At the r2SCAN level, the Rh-Pd compound Rh2Pd13 (P-1) shows a convex hull distance ΔE_hull of 22 meV atom⁻¹, a cohesive energy (E_coh) of 4.26 eV atom⁻¹, a DOS at EF of 0.98 per eV per atom, a Sommerfeld constant without mass enhancement of 34.5 mJ/(mol K²) and a crystallographic density Dx of 11.83 g/cc.
At the r2SCAN level, Ti5Si2P (I4/mcm) shows a convex hull distance ΔE_hull of 49 meV atom⁻¹, a cohesive energy (E_coh) of 5.42 eV atom⁻¹, a DOS at EF of 0.77 per eV per atom, a Sommerfeld constant without mass enhancement of 14.48 mJ/(mol K²) and a crystallographic density Dx of 4.54 g/cc.
At the r2SCAN+U level, lutetium nickelate (LuNiO3) (Imma) shows a convex hull distance ΔE_hull of 73 meV atom⁻¹, a DOS at EF of 0.10 per eV per atom, a Sommerfeld constant without mass enhancement of 1.20 mJ/(mol K²) and a crystallographic density Dx of 9.01 g/cc.
At the r2SCAN+rVV10 level, Cu2SbSe3 (C2/m) shows a convex hull distance ΔE_hull of 91 meV atom⁻¹, a cohesive energy (E_coh) of 3.33 eV atom⁻¹, a DOS at EF of 0.55 per eV per atom, a Sommerfeld constant without mass enhancement of 7.74 mJ/(mol K²), a crystallographic density Dx of 5.86 g/cc and a formation energy per atom including spin-orbit coupling of -0.133 eV atom⁻¹.
At the r2SCAN level, LaFe2PN (Cmcm) shows a convex hull distance ΔE_hull of 7 meV atom⁻¹, a cohesive energy (E_coh) of 5.20 eV atom⁻¹, a DOS at EF of 0.44 per eV per atom, a Sommerfeld constant without mass enhancement of 5.25 mJ/(mol K²) and a crystallographic density Dx of 6.77 g/cc.
At the r2SCAN level, the Sc-Pd-Zn compound ScPdZn11 (C2/m) shows a convex hull distance ΔE_hull of 24 meV atom⁻¹, a cohesive energy (E_coh) of 2.11 eV atom⁻¹, a DOS at EF of 0.36 per eV per atom, a Sommerfeld constant without mass enhancement of 11.0 mJ/(mol K²) and a crystallographic density Dx of 7.50 g/cc.
At the r2SCAN level, La8Nb7O22 (Ccc2) shows a convex hull distance ΔE_hull of 1 meV atom⁻¹, a cohesive energy (E_coh) of 7.00 eV atom⁻¹, a DOS at EF of 0.04 per eV per atom, a Sommerfeld constant without mass enhancement of 3.0 mJ/(mol K²) and a crystallographic density Dx of 7.10 g/cc.
According to r2SCAN, Ti3NiRh2GaAl2 (Amm2) has a convex hull distance ΔE_hull of 43 meV atom⁻¹, a cohesive energy (E_coh) of 5.16 eV atom⁻¹, a DOS at EF of 0.21 per eV per atom, a Sommerfeld constant without mass enhancement of 4.50 mJ/(mol K²) and a crystallographic density Dx of 6.74 g/cc.
According to r2SCAN+rVV10, the thallium plutonium bromide TlPu3Br8 (R-3m) has a convex hull distance ΔE_hull of 101 meV atom⁻¹, a cohesive energy (E_coh) of 3.79 eV atom⁻¹, a DOS at EF of 0.60 per eV per atom, a Sommerfeld constant without mass enhancement of 16.9 mJ/(mol K²), a crystallographic density Dx of 5.34 g/cc and a formation energy per atom including spin-orbit coupling of -1.604 eV atom⁻¹.
At the r2SCAN level, the Ni-Rh-Zn compound Ni6Rh2Zn (C2/m) shows a convex hull distance ΔE_hull of 41 meV atom⁻¹, a cohesive energy (E_coh) of 4.53 eV atom⁻¹, a DOS at EF of 0.85 per eV per atom, a Sommerfeld constant without mass enhancement of 18.09 mJ/(mol K²) and a crystallographic density Dx of 9.89 g/cc.
According to r2SCAN, the Ag-Zn compound Ag3Zn2 (Immm) has a convex hull distance ΔE_hull of 17 meV atom⁻¹, a cohesive energy (E_coh) of 2.34 eV atom⁻¹, a DOS at EF of 0.25 per eV per atom, a Sommerfeld constant without mass enhancement of 3.00 mJ/(mol K²) and a crystallographic density Dx of 9.50 g/cc.
At the r2SCAN level, the magnesium iron ruthenium germanide Mg2FeRuGe2 (Ibam) shows a convex hull distance ΔE_hull of 45 meV atom⁻¹, a cohesive energy (E_coh) of 3.94 eV atom⁻¹, a DOS at EF of 0.23 per eV per atom, a Sommerfeld constant without mass enhancement of 3.18 mJ/(mol K²) and a crystallographic density Dx of 5.82 g/cc.
At the r2SCAN level, the La-Ru-Cu compound La3RuCu (P-1) shows a convex hull distance ΔE_hull of 64 meV atom⁻¹, a cohesive energy (E_coh) of 4.60 eV atom⁻¹, a DOS at EF of 0.69 per eV per atom, a Sommerfeld constant without mass enhancement of 8.20 mJ/(mol K²) and a crystallographic density Dx of 7.01 g/cc.
At the r2SCAN level, the osmium aluminum silicide Os3AlSi2 (P4/mmm) shows a convex hull distance ΔE_hull of 0.0 meV atom⁻¹, a cohesive energy (E_coh) of 6.65 eV atom⁻¹, a DOS at EF of 0.36 per eV per atom, a Sommerfeld constant without mass enhancement of 5.04 mJ/(mol K²), a crystallographic density Dx of 14.05 g/cc and a formation energy per atom including spin-orbit coupling of -0.403 eV atom⁻¹.
At the r2SCAN level, Pt3Ga2Bi (Cmcm) shows a convex hull distance ΔE_hull of 55 meV atom⁻¹, a cohesive energy (E_coh) of 4.68 eV atom⁻¹, a DOS at EF of 0.37 per eV per atom, a Sommerfeld constant without mass enhancement of 5.16 mJ/(mol K²), a crystallographic density Dx of 13.8 g/cc and a formation energy per atom including spin-orbit coupling of -0.451 eV atom⁻¹.
In the lab, Sn (I41/amd) shows a cohesive energy of 303 kJ/mol (atomisation enthalpy). In the lab, Sn (body-centred tetragonal, I41/amd) shows a density of 7.28 g/cm³. In the lab, Sn (grey, Fd-3m) shows a formation enthalpy of -2.1 kJ/mol, or -0.0218 eV/atom (relative to white Sn). In the lab, Sn (β (white), I41/amd) shows a Sommerfeld coefficient of 1.78 mJ/(mol K²). At the r2SCAN level, hexagonal diamond tin (Sn) shows a convex hull distance ΔE_hull of 17 meV atom⁻¹, a cohesive energy (E_coh) of 3.24 eV atom⁻¹, a DOS at EF of 0.02 per eV per atom, a Sommerfeld constant without mass enhancement of 0.05 mJ/(mol K²), a crystallographic density Dx of 5.57 g/cc and a formation energy per atom including spin-orbit coupling of 0.017 eV atom⁻¹.
According to r2SCAN, the magnesium iridium germanide MgIr2Ge (Fm-3m) has a convex hull distance ΔE_hull of 80 meV atom⁻¹, a cohesive energy (E_coh) of 5.31 eV atom⁻¹, a DOS at EF of 0.26 per eV per atom, a Sommerfeld constant without mass enhancement of 2.44 mJ/(mol K²), a crystallographic density Dx of 14.17 g/cc and a formation energy per atom including spin-orbit coupling of -0.321 eV atom⁻¹.
At the r2SCAN level, the Ni-Pd compound Ni2Pd (Pnma) shows a convex hull distance ΔE_hull of 77 meV atom⁻¹, a cohesive energy (E_coh) of 4.40 eV atom⁻¹, a DOS at EF of 1.04 per eV per atom, a Sommerfeld constant without mass enhancement of 7.32 mJ/(mol K²) and a crystallographic density Dx of 10.18 g/cc.
According to r2SCAN, the tantalum ruthenium phosphide TaRu2P (Cmcm) has a convex hull distance ΔE_hull of 54 meV atom⁻¹, a cohesive energy (E_coh) of 6.60 eV atom⁻¹, a DOS at EF of 0.36 per eV per atom, a Sommerfeld constant without mass enhancement of 3.44 mJ/(mol K²), a crystallographic density Dx of 12.21 g/cc and a formation energy per atom including spin-orbit coupling of -0.611 eV atom⁻¹.
At the r2SCAN level, the La-In compound LaIn5 (Immm) shows a convex hull distance ΔE_hull of 18 meV atom⁻¹, a cohesive energy (E_coh) of 3.04 eV atom⁻¹, a DOS at EF of 0.44 per eV per atom, a Sommerfeld constant without mass enhancement of 6.24 mJ/(mol K²) and a crystallographic density Dx of 7.38 g/cc.
According to r2SCAN, the Ba-Ca compound Ba2Ca7 (P-31m) has a convex hull distance ΔE_hull of 33 meV atom⁻¹, a cohesive energy (E_coh) of 2.04 eV atom⁻¹, a DOS at EF of 1.20 per eV per atom, a Sommerfeld constant without mass enhancement of 25.47 mJ/(mol K²) and a crystallographic density Dx of 2.15 g/cc.
According to r2SCAN, the Pt-Bi compound Pt3Bi2 (Ibam) has a convex hull distance ΔE_hull of 85 meV atom⁻¹, a cohesive energy (E_coh) of 4.46 eV atom⁻¹, a DOS at EF of 0.33 per eV per atom, a Sommerfeld constant without mass enhancement of 3.85 mJ/(mol K²), a crystallographic density Dx of 16 g/cc and a formation energy per atom including spin-orbit coupling of -0.012 eV atom⁻¹.
At the r2SCAN level, the Sr-Pt-Ga-Sn compound SrPt2GaSn (P21/m) shows a convex hull distance ΔE_hull of 24 meV atom⁻¹, a cohesive energy (E_coh) of 4.73 eV atom⁻¹, a DOS at EF of 0.55 per eV per atom, a Sommerfeld constant without mass enhancement of 6.45 mJ/(mol K²), a crystallographic density Dx of 10.2 g/cc and a formation energy per atom including spin-orbit coupling of -0.845 eV atom⁻¹.
At the r2SCAN level, CaPdZn4 (F-43m) shows a convex hull distance ΔE_hull of 25 meV atom⁻¹, a cohesive energy (E_coh) of 2.42 eV atom⁻¹, a DOS at EF of 0.05 per eV per atom, a Sommerfeld constant without mass enhancement of 0.78 mJ/(mol K²) and a crystallographic density Dx of 7.13 g/cc.
According to r2SCAN, the iron germanide Fe5Ge3 (C2/c) has a convex hull distance ΔE_hull of 60 meV atom⁻¹, a cohesive energy (E_coh) of 4.37 eV atom⁻¹, a DOS at EF of 0.50 per eV per atom, a Sommerfeld constant without mass enhancement of 9.36 mJ/(mol K²) and a crystallographic density Dx of 7.90 g/cc.
At the r2SCAN level, CaAuGa3 (Cmcm) shows a convex hull distance ΔE_hull of 0.0 meV atom⁻¹, a cohesive energy (E_coh) of 3.37 eV atom⁻¹, a DOS at EF of 0.31 per eV per atom, a Sommerfeld constant without mass enhancement of 3.65 mJ/(mol K²), a crystallographic density Dx of 7.49 g/cc and a formation energy per atom including spin-orbit coupling of -0.575 eV atom⁻¹.
At the r2SCAN level, Ti6AuSb (Pm-3) shows a convex hull distance ΔE_hull of 1 meV atom⁻¹, a cohesive energy (E_coh) of 4.67 eV atom⁻¹, a DOS at EF of 0.71 per eV per atom, a Sommerfeld constant without mass enhancement of 13.28 mJ/(mol K²), a crystallographic density Dx of 7.40 g/cc and a formation energy per atom including spin-orbit coupling of -0.431 eV atom⁻¹.
At the r2SCAN level, the ytterbium aluminum germanide Yb2AlGe3 (Pnma) shows a convex hull distance ΔE_hull of 0.0 meV atom⁻¹, a cohesive energy (E_coh) of 3.86 eV atom⁻¹, a DOS at EF of 0.73 per eV per atom, a Sommerfeld constant without mass enhancement of 10.32 mJ/(mol K²), a crystallographic density Dx of 7.65 g/cc and a formation energy per atom including spin-orbit coupling of -0.656 eV atom⁻¹.
According to r2SCAN, the barium tin arsenide Ba5Sn2As (I4/mcm) has a convex hull distance ΔE_hull of 77 meV atom⁻¹, a cohesive energy (E_coh) of 3.33 eV atom⁻¹, a DOS at EF of 0.04 per eV per atom, a Sommerfeld constant without mass enhancement of 0.72 mJ/(mol K²), a crystallographic density Dx of 5.05 g/cc and a formation energy per atom including spin-orbit coupling of -0.884 eV atom⁻¹.
At the r2SCAN level, Sc6AgGa2 (P42/mnm) shows a convex hull distance ΔE_hull of 101 meV atom⁻¹, a cohesive energy (E_coh) of 3.96 eV atom⁻¹, a DOS at EF of 0.82 per eV per atom, a Sommerfeld constant without mass enhancement of 17.28 mJ/(mol K²) and a crystallographic density Dx of 4.52 g/cc.
According to r2SCAN, ordered Ba0.5Sr0.5Pd2Ge (P-6m2) has a convex hull distance ΔE_hull of 60 meV atom⁻¹, a cohesive energy (E_coh) of 4.18 eV atom⁻¹, a DOS at EF of 0.51 per eV per atom, a Sommerfeld constant without mass enhancement of 4.76 mJ/(mol K²) and a crystallographic density Dx of 7.30 g/cc.
At the r2SCAN level, the Sc-Fe-Pd compound ScFe2Pd9 (P4/mmm) shows a convex hull distance ΔE_hull of 11 meV atom⁻¹, a cohesive energy (E_coh) of 4.57 eV atom⁻¹, a DOS at EF of 0.51 per eV per atom, a Sommerfeld constant without mass enhancement of 14.4 mJ/(mol K²) and a crystallographic density Dx of 10.4 g/cc.